Simulation summary

According to r2SCAN meta-GGA, orthorhombic Mg2Au3Zn2 (Cmmm) has a ΔE_hull of 55 meV per atom, an atomisation energy per atom of 2.76 eV per atom, a N(EF) of 0.25 per eV per atom, a bare Sommerfeld coefficient of 4.13 mJ/(mol K²), a calculated density of 10.65 g/cm³ and a formation energy with SOC of -0.389 eV per atom.
According to PBEsol+DMFT, the (0001) facet of rhombohedral RhCo4 (R-3m) (10.1 Å film) has a Sommerfeld parameter γ of 90.00 mJ/(mol K²).
According to r2SCAN meta-GGA, SmAg2In (Fm-3m) has an isochoric molar heat capacity at 50 K of 58.0 J/(mol K), an isochoric molar heat capacity at 100 K of 85.2 J/(mol K), an isochoric molar heat capacity at 200 K of 96.0 J/(mol K), an isochoric molar heat capacity at 298 K of 98.0 J/(mol K), an isochoric molar heat capacity at 600 K of 99.2 J/(mol K) and an isochoric molar heat capacity at 1000 K of 99.6 J/(mol K).
At the r2SCAN meta-GGA level, tetragonal ZrCuAl5 (P4/mmm) shows a ΔE_hull of 90 meV per atom, an atomisation energy per atom of 4.24 eV per atom, a N(EF) of 0.47 per eV per atom, a bare Sommerfeld coefficient of 7.70 mJ/(mol K²) and a calculated density of 4.14 g/cm³.
At the r2SCAN meta-GGA level, hexagonal CaZnOS (P6_3mc) shows a vibrational entropy at 50 K of 8.0 J/(mol K), a vibrational entropy at 100 K of 29.2 J/(mol K), a vibrational entropy at 200 K of 71.2 J/(mol K), a vibrational entropy at 298 K of 103.6 J/(mol K), a vibrational entropy at 600 K of 168.0 J/(mol K) and a vibrational entropy at 1000 K of 217.6 J/(mol K).
According to PET-OMat, harmonic, at constant volume, on a structure that the potential relaxed and DFT didn't, monoclinic Ti5Ge (P2_1/m) has a MLIP harmonic CV(298 K) of 140.4 J/(mol K).
At the r2SCAN meta-GGA level, tetragonal VCuAu (P4/nmm) shows a ΔE_hull of 80 meV per atom, an atomisation energy per atom of 4.02 eV per atom, a N(EF) of 0.52 per eV per atom, a bare Sommerfeld coefficient of 3.69 mJ/(mol K²), a calculated density of 12.06 g/cm³ and a formation energy with SOC of -0.039 eV per atom.
According to r2SCAN meta-GGA, Sr2Sb2O5 (Pnma) has an isochoric molar heat capacity at 50 K of 48.6 J/(mol K), an isochoric molar heat capacity at 100 K of 104.4 J/(mol K), an isochoric molar heat capacity at 200 K of 161.1 J/(mol K), an isochoric molar heat capacity at 298 K of 187.2 J/(mol K), an isochoric molar heat capacity at 600 K of 213.3 J/(mol K) and an isochoric molar heat capacity at 1000 K of 220.5 J/(mol K).
At the PBEsol+DMFT level, hexagonal CaCo3CuB (P6/mmm) (-0.75% biaxial strain in the (0001) plane) shows a Sommerfeld parameter γ of 43.488 mJ/(mol K²).
According to PBEsol+DMFT, tetragonal TaIrRhZn (I-4m2) has a Sommerfeld parameter γ of 2.752 mJ/(mol K²).
At the r2SCAN meta-GGA level, CaPd2Al (R-3m) shows a ΔE_hull of 76 meV per atom, an atomisation energy per atom of 4.25 eV per atom, a N(EF) of 0.42 per eV per atom, a bare Sommerfeld coefficient of 3.92 mJ/(mol K²) and a calculated density of 5.83 g/cm³.
At the PBEsol+DMFT at 600 K with a fixed double counting level, rock-salt TiC shows a smaller of the magnetic-ion shares of the valence and conduction band edge states in DMFT, taken as 0 when no gap exists or a wide band sets it of 0.00 % and an electronic heat capacity coefficient by DMFT of 0.66 mJ/(mol K²). Experimentally, TiC (Fm-3m) has a Sommerfeld coefficient of 0.51 mJ/(mol K²) (B1 (NaCl type)).
At the r²SCAN+U, quasi-harmonic to first order, at constant pressure, with the electrons' part, if any level, cubic Cu2O(SeO3) shows a r2SCAN+U isobaric heat capacity at 300 K of 135.8 J/(mol K).
According to r2SCAN meta-GGA, orthorhombic Mn3Pd4Pt (Cmmm) has a ΔE_hull of 27 meV per atom, an atomisation energy per atom of 4.48 eV per atom, a N(EF) of 0.39 per eV per atom, a bare Sommerfeld coefficient of 7.28 mJ/(mol K²), a calculated density of 10.97 g/cm³ and a formation energy with SOC of -0.496 eV per atom.
According to r2SCAN meta-GGA, cubic Ni4SnSe8 (F-43m) has a ΔE_hull of 88 meV per atom, an atomisation energy per atom of 3.52 eV per atom, a N(EF) of 0.48 per eV per atom, a bare Sommerfeld coefficient of 14.7 mJ/(mol K²), a calculated density of 5.88 g/cm³ and a formation energy with SOC of -0.283 eV per atom.
According to r2SCAN meta-GGA, triclinic NiInHfS3 (P-1) has a ΔE_hull of 105 meV per atom, an atomisation energy per atom of 4.78 eV per atom, a N(EF) of 0.18 per eV per atom, a bare Sommerfeld coefficient of 2.64 mJ/(mol K²), a calculated density of 6.01 g/cm³ and a formation energy with SOC of -1.061 eV per atom.